Computed values

Al2Zn3S6 (C2); r2SCAN meta-GGA; net magnetic moment μ: 0.0 μB per atom